Crystal & Space group & Functional & Remark & Result \\
\hline
F$_7$Na$_2$NiV & Imma, #74 & r²SCAN+U & has imaginary modes & maximum imaginary frequency in the phonon spectrum (given as negative) -54 cm⁻¹; max. phonon frequency 634 cm⁻¹; highest LO phonon frequency at Γ 629 cm⁻¹ \\
CoCuF$_5$ & C2/c, #15 & r²SCAN+U & has imaginary modes & maximum imaginary frequency in the phonon spectrum (given as negative) -42 cm⁻¹; max. phonon frequency 689 cm⁻¹; highest LO phonon frequency at Γ 689 cm⁻¹ \\
PbBi2Nb2O9 & I4/mmm & r²SCAN & has imaginary modes & maximum imaginary frequency in the phonon spectrum (given as negative) -122 cm⁻¹; max. phonon frequency 925 cm⁻¹ \\
BaCrO$_8$V$_2$ & P$\bar{3}$m1, #164 & r²SCAN+U & has imaginary modes & maximum imaginary frequency in the phonon spectrum (given as negative) -228 cm⁻¹; max. phonon frequency 1002 cm⁻¹ \\
Ba$_4$Bi$_3$CuO$_{12}$ & Im$\bar{3}$m, #229 & r²SCAN & has imaginary modes & maximum imaginary frequency in the phonon spectrum (given as negative) -68 cm⁻¹ \\
O$_7$PV$_3$ & R3m, #160 & r²SCAN+U & has imaginary modes & maximum imaginary frequency in the phonon spectrum (given as negative) -60 cm⁻¹; max. phonon frequency 1148 cm⁻¹; highest LO phonon frequency at Γ 1148 cm⁻¹ \\
C2H7N4NaO2 & Pnma & r²SCAN+rVV10 & has imaginary modes & maximum imaginary frequency in the phonon spectrum (given as negative) -99 cm⁻¹; max. phonon frequency 3593 cm⁻¹; highest LO phonon frequency at Γ 3593 cm⁻¹ \\
BaF$_6$Mn$_2$ & P$\bar{3}$1m, #162 & r²SCAN+U & has imaginary modes & maximum imaginary frequency in the phonon spectrum (given as negative) -25 cm⁻¹; max. phonon frequency 445 cm⁻¹; highest LO phonon frequency at Γ 445 cm⁻¹ \\
F$_6$MgNb & C2/m, #12 & r²SCAN & has imaginary modes & maximum imaginary frequency in the phonon spectrum (given as negative) -21 cm⁻¹; max. phonon frequency 690 cm⁻¹; highest LO phonon frequency at Γ 690 cm⁻¹ \\
Ba$_2$O$_9$Ti$_5$ & Pmm2, #25 & r²SCAN+U & has imaginary modes & maximum imaginary frequency in the phonon spectrum (given as negative) -393 cm⁻¹ \\
GeO & Pbcm, #57 & r²SCAN+rVV10 & has imaginary modes & maximum imaginary frequency in the phonon spectrum (given as negative) -260 cm⁻¹; max. phonon frequency 672 cm⁻¹; highest LO phonon frequency at Γ 671 cm⁻¹ \\
LaO$_3$Sc & P6$_3$/mmc, #194 & r²SCAN & has imaginary modes & maximum imaginary frequency in the phonon spectrum (given as negative) -72 cm⁻¹; max. phonon frequency 696 cm⁻¹ \\
BaF$_6$Zn & R$\bar{3}$m, #166 & r²SCAN & has imaginary modes & maximum imaginary frequency in the phonon spectrum (given as negative) -45 cm⁻¹ \\
O$_{10}$P$_3$Pb$_2$ & Cm, #8 & r²SCAN & has imaginary modes & maximum imaginary frequency in the phonon spectrum (given as negative) -57 cm⁻¹ \\
SrIn2F6 & C2/c & r²SCAN & has imaginary modes & maximum imaginary frequency in the phonon spectrum (given as negative) -17 cm⁻¹; max. phonon frequency 502 cm⁻¹; highest LO phonon frequency at Γ 502 cm⁻¹ \\
AgCl$_4$CsTl$_2$ & Cmcm, #63 & r²SCAN+rVV10 & has imaginary modes & maximum imaginary frequency in the phonon spectrum (given as negative) -39 cm⁻¹; max. phonon frequency 224 cm⁻¹; highest LO phonon frequency at Γ 224 cm⁻¹ \\
Ba2ZnUO6 & Fm-3m & r²SCAN & has imaginary modes & maximum imaginary frequency in the phonon spectrum (given as negative) -23 cm⁻¹; max. phonon frequency 743 cm⁻¹ \\
Fe4Al & I4/m & r²SCAN & has imaginary modes & maximum imaginary frequency in the phonon spectrum (given as negative) -64 cm⁻¹; max. phonon frequency 369 cm⁻¹ \\
AgBiS$_4$Sb & Imma, #74 & r²SCAN+rVV10 & has imaginary modes & maximum imaginary frequency in the phonon spectrum (given as negative) -140 cm⁻¹; max. phonon frequency 303 cm⁻¹ \\
barium monoferrite (BaFe2S4) & I4/m & r²SCAN & has imaginary modes & maximum imaginary frequency in the phonon spectrum (given as negative) -27 cm⁻¹; max. phonon frequency 404 cm⁻¹ \\
As$_2$BaTi & Cmcm, #63 & r²SCAN+rVV10 & has imaginary modes & maximum imaginary frequency in the phonon spectrum (given as negative) -18 cm⁻¹ \\
Ba$_3$Ge$_2$MnO$_8$ & P$\bar{3}$m1, #164 & r²SCAN+U & has imaginary modes & maximum imaginary frequency in the phonon spectrum (given as negative) -61 cm⁻¹; max. phonon frequency 874 cm⁻¹; highest LO phonon frequency at Γ 870 cm⁻¹ \\
CaO$_4$W & Cmc2$_1$, #36 & r²SCAN & has imaginary modes & maximum imaginary frequency in the phonon spectrum (given as negative) -151 cm⁻¹; max. phonon frequency 975 cm⁻¹; highest LO phonon frequency at Γ 906 cm⁻¹ \\
layered perovskite LaNb$_2$O$_7$Rb & Imma, #74 & r²SCAN & has imaginary modes & maximum imaginary frequency in the phonon spectrum (given as negative) -74 cm⁻¹; max. phonon frequency 940 cm⁻¹ \\